Q: What does r²SCAN with HSE06 band edges give for Nd-site Mg in PbFCl-type NdSF (remark: further charges may be stable)?
A: The emission width at 300 K (electron capture at charge 0) is 0.48 eV.

Q: What does r²SCAN with HSE06 band edges give for a Li self-interstitial in Li₂PtI₆O₁₈ [P3] (remark: further charges may be stable)?
A: The emission width at 300 K (hole capture at charge 0) is 0.64 eV.

Q: What does r²SCAN with HSE06 band edges give for O-site F in Ga₆Ca₅O₁₄ [Cmc2₁] (8b (0.16, 0.15, 0.91))?
A: The emission width at 300 K (hole capture at charge 0) is 0.86 eV.

Q: What does r²SCAN with HSE06 band edges give for Ca-site Pm in V₄Bi₆CaO₂₀ [P1̄] (remark: further charges may be stable)?
A: The emission width at 300 K (hole capture at charge 0) is 0.68 eV.

Task: estimate the r²SCAN with HSE06 band edges result for an O self-interstitial in W₃ZrFr₂O₁₂ [C2].
Answer: emission width at 300 K (electron capture at charge +1) 0.79 eV

Task: estimate the DD-RSH-CAM result for O vacancy in orthorhombic CaZrO3 [Pnma] (site 4c at 0.46 0.25 0.61) (remark: further charges may be stable).
Answer: emission width at 300 K (hole capture at charge +1) 0.66 eV

Q: What does r²SCAN with HSE06 band edges give for As vacancy in Mg2Si2As3P [C2] (site 2a at 0 0.7 0)?
A: The emission width at 300 K (hole capture at charge -1) is 0.30 eV.

Task: estimate the r²SCAN with HSE06 band edges result for a vacancy on the O sublattice in TiScSbO₆ [P3̄1c] (remark: further charges may be stable).
Answer: emission width at 300 K (hole capture at charge 0) 0.66 eV